Calculated properties

Within HSE06, a Ge-on-Al substitution neighboring a S-on-N substitution in AlN is found to have a total magnetization for charge state q = +2 of 0 μB, a total magnetization for charge state q = 0 of 0 μB, a total magnetization for charge state q = -1 of 1 μB and a total magnetization for charge state q = -2 of 0 μB.

Within HSE06, a F-on-O substitution neighboring a Ge-on-La substitution in hexagonal La2O3 (remark: the host may rearrange around F_O–Ge_La(-2)) is found to have a total magnetization for charge state q = -2 of 0 μB.

Within HSE06, Al on Zn's site next to interstitial F in InGaZnO4 (P2/m) (an ordered alloy) (remark: the host may rearrange around Al_Zn–F_i(+1)) is found to have a total magnetization for charge state q = +1 of 1 μB.

A Ca-on-Zr substitution neighboring a Cl-on-O substitution in baddeleyite (ZrO2) was studied in HSE06, where its total magnetization for charge state q = -1 equals 0 μB and its total magnetization for charge state q = -2 equals 1 μB.

Within HSE06, a substitutional P dopant neighboring the vacancy in Ge (remark: another spin is within 0.1 eV) is found to have a total magnetization for charge state q = -1 of 0 μB.

Within HSE06, a Zr-on-Y substitution neighboring a H interstitial defect in C-type Y2O3 is found to have a total magnetization for charge state q = +2 of 0 μB, a total magnetization for charge state q = 0 of 0 μB, a total magnetization for charge state q = -1 of 1 μB and a total magnetization for charge state q = -2 of 0 μB.

Within HSE06, a C-on-N substitution in sinoite (Si2N2O) is found to have a total magnetization for charge state q = +1 of 0 μB, a total magnetization for charge state q = 0 of 1 μB and a total magnetization for charge state q = -1 of 0 μB.

Within HSE06, a N-on-O substitution neighboring a H interstitial defect in beta-Ga2O3 (C2/m) is found to have a total magnetization for charge state q = +3 of 1 μB, a total magnetization for charge state q = +2 of 0 μB and a total magnetization for charge state q = 0 of 0 μB.

Within HSE06, As on the Ga site neighboring a Be-on-Ga substitution in GaAs is found to have a total magnetization for charge state q = +1 of 0 μB, a total magnetization for charge state q = 0 of 1 μB and a total magnetization for charge state q = -1 of 0 μB.

Within HSE06, a Zn vacancy defect in ZnTe (remark: another spin is within 0.1 eV) is found to have a total magnetization for charge state q = 0 of 0 μB.

A Be-on-Ga substitution neighboring a Be-on-Ga substitution in CuAu-I ordered In0.5Ga0.5As (P-4m2) (ordered mixed crystal) was studied in HSE06 (remark: Be_Ga–Be_Ga(-2) can rearrange into a lower defect), where its total magnetization for charge state q = -2 equals 0 μB.

Within HSE06, Y on Hf's site next to a vacancy of O in HfO2 (Pca21) is found to have a total magnetization for charge state q = +2 of 1 μB, a total magnetization for charge state q = +1 of 0 μB, a total magnetization for charge state q = 0 of 1 μB, a total magnetization for charge state q = -1 of 0 μB and a total magnetization for charge state q = -3 of 0 μB.

Within HSE06, C on Al's site next to Hf on Al's site in α-Al2O3 (R-3c) (remark: C_Al–Hf_Al(0) has rearranged away from the named sites) is found to have a total magnetization for charge state q = 0 of 0 μB.

Within HSE06, Si on B's site next to a vacancy of B in BN (F-43m) is found to have a total magnetization for charge state q = 0 of 2 μB, a total magnetization for charge state q = -1 of 1 μB and a total magnetization for charge state q = -2 of 0 μB.

Al on Ge's site in α-quartz GeO2 (P3121) was studied in HSE06, where its total magnetization for charge state q = +1 equals 2 μB, its total magnetization for charge state q = 0 equals 1 μB and its total magnetization for charge state q = -1 equals 0 μB.

A P-on-Si substitution in hafnon (HfSiO4) was studied in HSE06 (remark: some electrons of P_Si(-3) may be the host's own), where its total magnetization for charge state q = -3 equals 0 μB.

Within HSE06, a La-on-Hf substitution neighboring a Si-on-Hf substitution in ordered Hf0.5Zr0.5O2 (Pc) (ordered mixed crystal) (remark: La_Hf–Si_Hf(-1) can rearrange into a lower defect) is found to have a total magnetization for charge state q = -1 of 0 μB.

P on C's site next to S on C's site in C (Fd-3m) was studied in HSE06 (remark: P_C–S_C(+3) may not be converged), where its total magnetization for charge state q = +3 equals 0 μB.

A Mg-on-Si substitution neighboring Si on the C site in 4H-SiC (P6_3mc) was studied in HSE06, where its total magnetization for charge state q = +3 equals 1 μB, its total magnetization for charge state q = 0 equals 0 μB, its total magnetization for charge state q = -1 equals 1 μB and its total magnetization for charge state q = -2 equals 0 μB.

F on O's site next to Ti on Mg's site in MgO (Fm-3m) was studied in HSE06, where its total magnetization for charge state q = +3 equals 0 μB, its total magnetization for charge state q = +2 equals 1 μB, its total magnetization for charge state q = +1 equals 2 μB and its total magnetization for charge state q = 0 equals 3 μB.

Within HSE06, a Zn-on-In substitution neighboring an In vacancy defect in bixbyite In2O3 (Ia-3) (remark: the host may rearrange around Zn_In–v_In(+1); another spin is within 0.1 eV) is found to have a total magnetization for charge state q = +1 of 3 μB.

A Fe-on-Ga substitution neighboring interstitial Ga in GaN was studied in HSE06 (remark: Fe_Ga–Ga_i(+3) has rearranged away from the named sites), where its total magnetization for charge state q = +3 equals 5 μB.

A N-on-Se substitution neighboring a H interstitial defect in ZnSe was studied in HSE06, where its total magnetization for charge state q = 0 equals 0 μB.

Within HSE06, a Be-on-B substitution neighboring a Si-on-As substitution in c-BAs is found to have a total magnetization for charge state q = 0 of 0 μB, a total magnetization for charge state q = -1 of 1 μB and a total magnetization for charge state q = -2 of 0 μB.